DFT results

Calculations on Pb4S3Se3Te2 [P3m1] with r²SCAN+rVV10 yield a unit cell volume of 332.0 Å³ and a number of formula units Z of 1.
Calculations on In2Te [P63/mmc] with DFT-r2SCAN yield a volume of the unit cell of 192.3 Å³ and a number of atoms in the cell of 6.
With DFT-PBE, we obtain for NbSnSi4Ge6 [C222] a unit cell volume of 571.9 Å³ and a number of formula units Z of 2.
With DFT-HSE06, we obtain for Ag2GaO4 [I41/a] a volume of the unit cell of 327.5 Å³ and a number of formula units Z of 4.